First-principles data

1. tetragonal InIr2Sr2Si (P4mm, No. 99): r2SCAN+SOC volume of the conventional unit cell 146.1 Å³, number of formula units Z 1
2. tetragonal AuAg2 (I4/mmm, No. 139): LDA volume of the conventional unit cell 97.65 Å³, number of formula units Z 2
3. tetragonal BeCu2GeS4 (I-42m, No. 121): r2SCAN volume of the conventional unit cell (16 atoms) 274.2 Å³, volume per atom 17.14 Å³
4. ThGeS (I4/mmm): r2SCAN volume of the conventional unit cell (12 atoms) 270.1 Å³
5. Cs3TlF4 (R3m): PBEsol+D3(BJ) volume of the conventional unit cell (hexagonal axes, 24 atoms) 588.6 Å³
6. monoclinic Bi2O6S (C2/c, No. 15): r2SCAN volume of the conventional unit cell 472.3 Å³, number of atoms in the cell 36
7. alpha-Al11La3: r2SCAN volume of the conventional unit cell 586.6 Å³, number of formula units Z 2
8. ScZrRuPt (F-43m): BLYP volume of the conventional unit cell (16 atoms) 296.1 Å³, volume per atom 18.51 Å³